crystal; space group; case; functional; result
Ti0.5Sc0.5Te; P63/mmc; random substitutional alloy; r²SCAN+rVV10; "mean nearest neighbour distances (Sc–Te) 2.92 Å; mean nearest neighbour distances (Ti–Te) 2.88 Å"
As1.8Bi0.2Te3; R-3m; random substitutional alloy; r²SCAN+rVV10; "mean nearest neighbour distances (Bi–Te) 3.12 Å; mean nearest neighbour distances (As–Te) 2.95 Å"
V0.75Sc0.25Ni2Sn; Fm-3m; random substitutional alloy; r2SCAN; "mean nearest neighbour distances (Sc–Ni) 2.75 Å; mean nearest neighbour distances (V–Ni) 2.60 Å"
SrTb1.5Sc0.5S4; Pnma; random substitutional alloy; r2SCAN; "mean nearest neighbour distances (Sc–S) 2.63 Å; mean nearest neighbour distances (Tb–S) 2.74 Å"
CaRh0.5V0.5O3; Pnma; random substitutional alloy; r²SCAN+U; "mean nearest neighbour distances (V–O) 1.91 Å; mean nearest neighbour distances (Rh–O) 2.03 Å"
Sc0.25Y0.75B12; Fm-3m; random substitutional alloy; r2SCAN; "mean nearest neighbour distances (Sc–B) 2.76 Å; mean nearest neighbour distances (Y–B) 2.78 Å"
Sr0.938Ru0.062O; Fm-3m; random alloy; r2SCAN; "mean nearest neighbour distances (Sr–O) 2.56 Å; mean nearest neighbour distances (Ru–O) 2.36 Å"
Zn0.75Be0.25SiN2; Pna21; random substitutional alloy; r2SCAN; "mean nearest neighbour distances (Be–N) 1.85 Å; mean nearest neighbour distances (Zn–N) 2.02 Å"
Rh1.524Ir0.476P; Fm-3m; random substitutional alloy; r2SCAN; "mean nearest neighbour distances (Ir–P) 2.38 Å; mean nearest neighbour distances (Rh–P) 2.39 Å"
Mo3Ge0.5Ga0.5; Pm-3n; random alloy; r2SCAN; "mean nearest neighbour distances (Mo–Ge) 2.76 Å; mean nearest neighbour distances (Mo–Ga) 2.76 Å"
Al0.364Ga0.636As; F-43m; random substitutional alloy; r2SCAN; "mean nearest neighbour distances (Ga–As) 2.46 Å; mean nearest neighbour distances (Al–As) 2.46 Å"